Simulation summary

According to r2SCAN+rVV10, Zn2RhBa8 (space group C2/m) has an avg. Bader charge (Ba) of 0.57 e, an avg. Bader charge (Rh) of -1.85 e and an avg. Bader charge (Zn) of -1.36 e. According to r2SCAN, InScO3 (space group Pnma) has an Eg (r2SCAN, no SOC) of 3.58 eV. At the r2SCAN level, Zn3Ag9Sr (space group C2/m) shows an occupation n_4d per Ag atom of 9.9, a silver 4d band centre (filled states only, Fermi level at zero) of -4.99 eV, an occupation n_3d per Zn atom of 10 and a zinc 3d band centre (filled states only, Fermi level at zero) of -7.67 eV. At the r2SCAN level, Ir5Ru2Mn (space group I4/mmm) shows a mean ε2 over 800–2500 nm (interband only, no Drude term) of 103. At the r2SCAN+rVV10 level, K2SeBr4 (space group I4/mmm) shows an energy above the convex hull of 33 meV/atom, a cohesive energy per atom of 2.68 eV atom⁻¹ and a density of 3.40 g/cm^3. At the r2SCAN level, SrRh5P3 (space group Cmcm) shows a D(EF) of 0.32 per eV per atom. At the r2SCAN level, SrZrV2O8 (space group C2/m) shows a maximum polar-mode LO frequency ωLO of 995 1/cm. At the r2SCAN level, Sn6Ru4Sc (space group I-42m) shows a density of 8.47 g/cm^3.